DFT results

Cd2O8Ti3 [C2/m]
functional: HSE06 hybrid DFT
net moment per formula unit: 0.00 μB

NiPbSb3Y4 [Immm]
functional: r2SCAN meta-GGA
net moment per formula unit: 0.00 μB

GeSi9 [I-4]
functional: HSE06 hybrid DFT
net moment per formula unit: 0.00 μB

Cu2F5Rb [C2/c]
functional: r2SCAN meta-GGA
net moment per formula unit: 0.00 μB

Cl8K2Pu3 [C2/m]
functional: r2SCAN+rVV10
net moment per formula unit: 18.00 μB

Cd2Ga2KRb4Se8Tl [Pc]
functional: HSE06 hybrid DFT
net moment per formula unit: 0.00 μB

UNiGa5 [P4/mmm]
functional: PBEsol+SOC
remark: not the ground state; doubtful
net moment per formula unit: 0.64 μB

Co2GaSc [Cmcm]
functional: HSE12s
remark: another spin order may be lower
net moment per formula unit: 2.57 μB

Ba2MnO6W [R-3m]
functional: r2SCAN meta-GGA
net moment per formula unit: 0.00 μB

Bi2ClDyO4 [P4/mmm]
functional: r2SCAN+rVV10
remark: 4f moments left out
net moment per formula unit: 0.00 μB

Ca2FeO4 [I4/mmm]
functional: r2SCAN meta-GGA
remark: the magnetic order is undecided
net moment per formula unit: 3.67 μB

Ba2FeO6Sb [P3m1]
functional: r2SCAN meta-GGA
net moment per formula unit: 0.00 μB